DFT results

[r2SCAN+rVV10 and r2SCAN] AgErTe2 (#113) (remark: signs depend on the cell's orientation): piezoelectric stress coefficient (e14) = -0.10 C/m², piezoelectric stress coefficient (e36) = -0.56 C/m²
[PBEsol] Ti2WSiC4 (#156): bulk modulus = 200 GPa
[r2SCAN] CaHfS3 (calcium hafnium sulfide) (#148): median energy of the optical transitions = 5.802 eV
[PET-OMAD-S (machine-learned potential)] AuSnSb (P-43m): bulk modulus = 80 GPa
[r2SCAN+SOC] Na3Tl3HgBr8 (R-3m): valence spin splitting = 0.00 meV, valence spin splitting coefficient α = 0.00 eV Å, conduction spin splitting = 0.00 meV, conduction spin splitting coefficient α = 0.00 eV Å
[r2SCAN+rVV10] Nb2CsPS10 (#7): electron density of states mass = 6.1 m_e, effective density of conduction states at 300 K = 3.7e+20 per cm³, distance to the next conduction band = 0.00 eV, hole mass = 2.8 m_e, hole density of states mass = 6.1 m_e, effective density of valence states at 300 K = 3.8e+20 per cm³
[r2SCAN+rVV10] SnP2Se6 (R3): energy above hull = 0.0 meV/atom, cohesive energy = 3.21 eV/atom, density = 4.64 g/cm³, formation energy with spin-orbit coupling = -0.233 eV/atom
[TM] RuRhFe2P4 (Pm): density of states within about 0.2 eV of the Fermi level = 0.345 states/eV per atom, spin polarisation near the Fermi level = -14.38 %, largest spin moment on one atom = 0.382 μB
[r2SCAN+rVV10] VMoO5 (vanadyl molybdate) (#85): formation energy = -2.36 eV per atom
[vdW-DF] SnO (stannous oxide) (#29), 2D form, 1 layer: cleavage energy = 0.24 J/m²
[BEEF-vdW] Co2Na7O6 (#15): spin moment of Co = 2.40 μB, spin moment of O = 0.27 μB
[r2SCAN+rVV10] ordered Sn0.5Ge0.5S (#26), at 600 K: cubic forces at classical thermal displacements percent of harmonic = 29, four phonon percent of heat carrying phonons scattering = 17, tunnelling percent of conductivity = 13
[r2SCAN+rVV10] Rb3ScPu2Te6 (C2/m): electrons per atom (filled shells, Rb 4p) = 6.0, band centre from the valence band top (filled shells, Rb 4p) = -11.55 eV, electrons per atom (filled shells, Sc 3d) = 1.6, band centre from the valence band top (filled shells, Sc 3d) = -2.09 eV, electrons per atom (filled shells, Pu 6d) = 2.1, electrons per atom (filled shells, Pu 5f) = 5.3
[r2SCAN+U] MgMn2O4 (I41/amd): density = 4.30 g/cm³, energy above competing phases = -5 meV/atom
[r2SCAN] PdV6Ge (#200): electrons per atom (filled shells, Ge 4p) = 3.3, band centre from the Fermi level (filled shells, Ge 4p) = -3.88 eV
[r2SCAN] DySeO3Cl (#62): electron density of states mass = 12 m_e, effective density of conduction states at 300 K = 1.1e+21 per cm³, distance to the next conduction band = 0.00 eV, hole mass = 4.1 m_e, hole density of states mass = 7.3 m_e, effective density of valence states at 300 K = 5e+20 per cm³
[r2SCAN+rVV10 with HSE06 band edges] Pnma PdSi(101) on R-3m KErS2(10-14), fit 2 (remark: this method failed a lab check: a barrier's change between two metals on one substrate; 4f levels left out): electron barrier = 1.26 eV, hole barrier = 1.94 eV
[HSE06] PuNiCs2O6 (#12): computed least direct gap = 2.01 eV
[r2SCAN] La2Ru2Sn (C2/c): resistivity times mean free path along worst axis = 73.6 ×10⁻¹⁶ Ω m²
[r2SCAN with HSE06 band edges] Fr3Lu(PO4)2 (P-3m1), Cl on O's site, site 2d at 1/3 2/3 0.87: emission width at 300 K (hole capture at charge 0) = 0.96 eV
[HSE06+SOC] β-LiAsSe2, negative charge carriers (e⁻): Seebeck coefficient at 600 K (doping 1e+18 per cm³) = -583 μV/K, Seebeck coefficient at 600 K (doping 1e+19 per cm³) = -386 μV/K, Seebeck coefficient at 600 K (doping 1e+20 per cm³) = -193 μV/K, Seebeck coefficient at 600 K (doping 1e+21 per cm³) = -58 μV/K
[r2SCAN] Ta2TiB2 (#127): unscreened plasma energy of free electrons = 4.65 eV, least unscreened plasma energy over polarisations = 4.37 eV, lowest plasmon = 22.46 eV, sunlight absorbed by an opaque piece = 45 %, daylight through a 10 nm film = 21 %, width of hyperbolic range = 0.00 eV
[r2SCAN] Fe3Al/a-SiO2 stack (remark: a learned potential made the glass): effective work function = 3.929 eV, work function of the parted electrode = 4.207 eV, unrelaxed work of separation = 0.909 J/m²
[PET-OMat-S (machine-learned potential)] TiPd5Sb (P4/mmm) (remark: without LO-TO splitting): highest zone-center phonon frequency = 226 cm⁻¹
[r2SCAN+rVV10] SbNSe (#14): hole mass (along c) = 0.31 m_e, hole mass (along b) = 0.42 m_e, hole mass (normal to the bc plane) = 13 m_e
[r2SCAN+U] Pu3O5N (#15): net magnetic moment = 1.22 μB per atom
[HSE06+D3(BJ)] BiSe2 (bismuth diselenide) (#2), at 2 GPa: computed smallest direct gap = 0.818 eV
[HSE06] SnMgPbS3 (#156): computed band gap = 0.50 eV
[PBEsol] MgCd2Cu2O5 (Cm) (remark: not the ground state): volume = 12.5 Å³ per atom
[r2SCAN+rVV10 shifted to the HSE06 gap] C10H6N2O4S (P-1): refractive index at long wavelengths = 1.98, electronic permittivity = 3.93, refractive index at 589 nm = 2.14, birefringence at long wavelengths = 0.796, birefringence at 589 nm = 1.041, onset of direct absorption at 1 per μm = 2.52 eV
[HSE06] β-Ga2O3 (C2/m), Cl on O's site next to Mg on Ga's site (remark: shallow levels aren't counted): highest stable charge = 1 e, lowest stable charge = 0 e
[r2SCAN+SOC] Al5Co4Mo (#123), -2.4% biaxial strain in the (001) plane: volume = 11.9 Å³ per atom